Simulation summary

[r2SCAN] MoPt (#123): unit cell volume (Z = 1) = 30.38 Å³